DFT results

Task: estimate the r2SCAN+rVV10 result for Cl₅InK₄ [C2/m, No. 12].
Answer: centre of gravity of the occupied Cl 3p states with respect to the top of the valence band -2.18 eV

Task: estimate the r2SCAN+rVV10 result for CsGeSbTe₃ [P2₁/m, No. 11].
Answer: centre of gravity of the occupied Sb 5s states with respect to the top of the valence band -8.52 eV, antimony 5p occupation number per atom 2.6, tellurium 5s occupation number per atom 1.8, centre of gravity of the occupied Te 5s states with respect to the top of the valence band -10.88 eV, tellurium 5p occupation number per atom 4.5 and centre of gravity of the occupied Te 5p states with respect to the top of the valence band -2.27 eV

Task: estimate the r2SCAN+rVV10 result for AgLaS₃Sr [Pnma, No. 62].
Answer: centre of gravity of the occupied S 3p states with respect to the top of the valence band -1.99 eV

Task: estimate the r2SCAN+rVV10 result for Ag₂Br₆KTl [R3, No. 146].
Answer: centre of gravity of the occupied Ag 4d states with respect to the top of the valence band -2.46 eV, bromine 4p occupation number per atom 5.4 and centre of gravity of the occupied Br 4p states with respect to the top of the valence band -2.44 eV

Q: What does r2SCAN+rVV10 give for Ca₃Cl₁₂Cs₄In [Im3̄m, No. 229]?
A: The centre of gravity of the occupied Cl 3p states with respect to the top of the valence band is -4.05 eV.

Task: estimate the DFT-r2SCAN result for AgAsS₂ [Cc, No. 9].
Answer: centre of gravity of the occupied S 3p states with respect to the top of the valence band -3.36 eV

Task: estimate the r2SCAN+rVV10 result for I₃KTe [P1, No. 1].
Answer: centre of gravity of the occupied I 5p states with respect to the top of the valence band -1.63 eV

Q: What does r2SCAN+rVV10 give for Cl₆Hg₃Te₂U [P2₁/c, No. 14]?
A: The centre of gravity of the occupied Te 5s states with respect to the top of the valence band is -11.51 eV, the tellurium 5p occupation number per atom is 4.4, the centre of gravity of the occupied Te 5p states with respect to the top of the valence band is -2.74 eV, the chlorine 3p occupation number per atom is 5.4 and the centre of gravity of the occupied Cl 3p states with respect to the top of the valence band is -3.17 eV.